Computed values

BiB3S6 [P21/c] was studied in a learned potential, harmonic, at constant volume, on a structure that the potential relaxed and DFT didn't, where its harmonic vibrational heat capacity at T = 298 K using a machine-learning force field (MLFF) equals 187 J/(mol K). Ni<sub>2</sub>BeZn<sub>2</sub> [I4/mmm, no. 139] (element: Be) was studied in a learned potential, harmonic, on a structure that the potential relaxed and DFT didn't, where its upper-to-lower edge frequency ratio of the lowest phonon band gap (machine-learning potential, 1 if no gap) equals 1.82, its vibrational zero-point energy calculated with a machine learning force field equals 42.8 meV per atom, its S<sub>vib</sub> (298 K, MLIP) equals 137.0 J/(mol K), its Be-projected average phonon frequency ⟨ω⟩ (ML potential) equals 452 1/cm and its one-dimensional root-mean-square displacement of beryllium at 298 K (MLIP) equals 0.088 Å.